First-principles data

1. magnesium sulfate (I-4): HSE06 calculated VBM–CBM gap 7.44 eV
2. CaMg2WO6 (R3): HSE06 calculated VBM–CBM gap 4.93 eV